Co<sub>4</sub>Ga<sub>3</sub>Mg (R-3m) by PET-OMat-S (machine-learned potential) → unit cell volume (hexagonal axes, Z = 3) 293.6 Å³, volume per atom 12.23 Å³
CrO<sub>6</sub>SrTc (P312) by DFT (r2SCAN) → unit cell volume 119.4 Å³, number of atoms in the cell 9